| formula | symmetry | method | longitudinal wave velocity of the polycrystalline aggregate [km/s] | transverse elastic wave velocity in the polycrystal [km/s] | elastic Debye temperature θD [K] |
|---|---|---|---|---|---|
| orthorhombic Zn4TiZr | Pmmm, no. 47 | GGA-PBEsol | 5.289 | 3.006 | 398.2 |